Simulation summary

1. jeppeite (K2Ti6O13): r2SCAN meta-GGA high-frequency relative permittivity 4.79, ionic dielectric constant 28.3, index of refraction 2.19, refractive index anisotropy (Δn) 0.252, reflectance R (hν < Eg) 0.139, electronic polarizability volume 35.5 Å³ per formula unit